DFT results

Ba2PbZrO6 (Fm-3m) was studied in r2SCAN, where its volume equals 15.3 Å³ per atom.
La4Ni2InB6 (R-3m) was studied in r2SCAN, where its volume equals 15.9 Å³ per atom.
FrInS2 (C2/c) was studied in HSE06 (remark: doubtful: it relaxed to a cell whose proportions differ from the given one's by over 8%), where its volume equals 37.7 Å³ per atom.
Within HSE06, Ba6Cu3Sn3SbSe16 (R3c) is found to have a volume of 30.5 Å³ per atom.
Within MACE-MPA-0 (machine-learned potential), Nb2TiTa5 (Imm2) is found to have a volume of 18.1 Å³ per atom.
Within r2SCAN, RbPu(AsO4)2 (P-1) is found to have a volume of 18.2 Å³ per atom.
Within PBEsol, CaLa2RhO6 (R-3) is found to have a volume of 13.4 Å³ per atom.
Cu2SiS2Se (Imm2) was studied in PET-MAD-S 1.6 (machine-learned potential), where its volume equals 18.5 Å³ per atom.
CrPt2Cu (P4/mmm) was studied in r2SCAN, where its volume equals 14.0 Å³ per atom.
TaMnNi5Rh (Pmmm) (-0.8% uniaxial strain along [010]) was studied in r2SCAN, where its volume equals 12.1 Å³ per atom.
Within r2SCAN+rVV10, Zn3In8Sn3N14 (P21) is found to have a volume of 14.5 Å³ per atom.
ZnBi2F12 (P-1) was studied in r2SCAN+D3(BJ), where its volume equals 13.6 Å³ per atom.